r2SCAN meta-GGA predicts that lanthanum chromium carbide (LaCr2C2) (space group I4/mmm, tetragonal) has an interband ε2 (0.5 eV) of 32, an interband ε2 (0.75 eV) of 41, an interband ε2 (1 eV) of 38, an interband ε2 (1.25 eV) of 32, an interband ε2 (1.5 eV) of 27 and an interband ε2 (2 eV) of 17.
r2SCAN meta-GGA gives ScMg5Ga6 intermetallic (space group Immm, orthorhombic) an elastic constant (C11) of 107 GPa, an elastic constant (C12) of 46.8 GPa, an elastic constant (C13) of 21.5 GPa, an elastic constant (C22) of 97.4 GPa, an elastic constant (C23) of 50.8 GPa and an elastic constant (C33) of 103 GPa.
r²SCAN+rVV10 with HSE06 band edges predicts that Mg_In in ordered AgIn0.5Al0.5Te2 (space group I-4, tetragonal) (Δμ at the growth limit of lowest defect ΔH_f) has a formation energy with Fermi level in mid gap of 0.11 eV.
r2SCAN meta-GGA predicts that a (001)-oriented surface of PbFCl-type FSY has a surface ionization energy of 6.93 eV.
HSE06 + SOC predicts that SrInAlTe4 (space group P4/nbm) has a undoped carriers of each sign (900 K) of 2.2e+16 per cm³.
r²SCAN with HSE06 band edges gives Cl_O in strontium vanadium oxide (SrV2O6) (space group C2/m, monoclinic) (4i site at (0.32, 0, 0.85)) (remark: further charges may be stable; The perfect crystal gains by a distortion that a defect or a carrier set off in another calculation, so it is probably unstable at 0 K, and these numbers are for the undistorted form) a zero phonon line (hole capture at charge 0) of 2.52 eV, a relaxation energy (hole capture at charge 0) of 0.62 eV, a mean phonon energy (hole capture at charge 0) of 86 meV, a lower bound on the Huang Rhys factor (hole capture at charge 0) of 7.3 and an emission peak if radiative (hole capture at charge 0) of 1.90 eV.
r²SCAN with HSE06's shift gives a-Al-Si-Hf-Ti-O (cation ratio Al:Si:Hf:Ti = 36:30:27:7) (remark: a learned potential made the glass) a refractive index at 633 nm of 1.751.
r2SCAN meta-GGA predicts that Cu3SbS3 (space group P212121) (remark: without LO-TO splitting) has a top optical phonon of 347 cm⁻¹.